Computed values

Calculations on Li2O [Fm-3m] (ion: Li, by: vacancy, directions: 1) with a learned potential (on structures that it relaxed and DFT didn't) yield a ML-potential V_Li hopping barrier E_mig for the easiest percolating pathway of 0.27 eV.